When LiNbSe3 (R-3) is calculated with r²SCAN, the conventional cell volume (hexagonal axes, Z = 6) is 682.3 Å³ and the volume per atom is 22.74 Å³.